Computed values

[r²SCAN] Ag5BS4 (space group Pmmn) (remark: may be too low, without LO-TO splitting): max. phonon frequency = 631 cm⁻¹
[r²SCAN] Ta2RuPtSn2 (space group I-42d): max. phonon frequency = 268 cm⁻¹, highest longitudinal-optic mode frequency at the Brillouin zone centre = 268 cm⁻¹, average phonon wavenumber = 156 cm⁻¹, Debye characteristic temperature from the first moment of the phonon spectrum = 300 K, widest gap in the phonon density of states = 17 cm⁻¹, ZPE = 29.1 meV atom⁻¹
[r²SCAN] monoclinic Zn(IO3)2 (space group No. 4): max. phonon frequency = 824 cm⁻¹, highest longitudinal-optic mode frequency at the Brillouin zone centre = 824 cm⁻¹, average phonon wavenumber = 334 cm⁻¹, Debye characteristic temperature from the first moment of the phonon spectrum = 640 K, widest gap in the phonon density of states = 224 cm⁻¹, ZPE = 62.0 meV atom⁻¹
[r²SCAN] rhombohedral ScCrN2 (space group No. 166): max. phonon frequency = 698 cm⁻¹, average phonon wavenumber = 411 cm⁻¹, Debye characteristic temperature from the first moment of the phonon spectrum = 788 K, widest gap in the phonon density of states = 7 cm⁻¹, ZPE = 76.4 meV atom⁻¹, isochoric specific heat capacity (298 K) = 0.574 J/(g K)